crystal, space group, method, zero point swelling [% of volume], volume at 300 K [Å³/atom], density at 300 K [g/cm³], static bulk modulus [GPa], bulk modulus at 0 K [GPa], bulk modulus at 300 K [GPa]
Zr5NiSb3, P63/mcm, r2SCAN, 0.33, 20.85, 7.79, 123, 121, 118